1. AgCdCuSiTe₄ (I4̄, No. 82): GW (G₀W₀@r2SCAN) quasiparticle weight at valence top 0.73, quasiparticle weight at conduction bottom 0.77
2. Sr3Cu2Sc2O5S2 (I4/mmm): GW (G₀W₀@r2SCAN) quasiparticle weight at valence top 0.74, quasiparticle weight at conduction bottom 0.81
3. Cu2InAlSe4 (I-4): GW (G₀W₀@r2SCAN) quasiparticle weight at valence top 0.69, quasiparticle weight at conduction bottom 0.77
4. Ag₂MgSe₄Sn (I4̄, No. 82): GW (G₀W₀@r2SCAN) quasiparticle weight at valence top 0.74, quasiparticle weight at conduction bottom 0.78
5. Cu₆S₈TaV (P4̄m2, No. 115): GW (G₀W₀@r2SCAN) quasiparticle weight at valence top 0.71, quasiparticle weight at conduction bottom 0.70
6. Ba2LaAg5S6 (C2/m): GW (G₀W₀@r2SCAN) quasiparticle weight at valence top 0.76, quasiparticle weight at conduction bottom 0.80
7. AuInTi (F4̄3m, No. 216): GW (G₀W₀@r2SCAN) quasiparticle weight at valence top 0.68, quasiparticle weight at conduction bottom 0.69, calculated band gap with spin-orbit coupling 0.38 eV
8. ZnNiTiO4 (Imma): GW (G₀W₀@r2SCAN) quasiparticle weight at valence top 0.70, quasiparticle weight at conduction bottom 0.72
9. Cl₆Rb₂W (C2/m, No. 12): GW (G₀W₀@r2SCAN) quasiparticle weight at valence top 0.73, quasiparticle weight at conduction bottom 0.74
10. B₂Cu₂S₃Se (C2, No. 5): GW (G₀W₀@r2SCAN) quasiparticle weight at valence top 0.74, quasiparticle weight at conduction bottom 0.79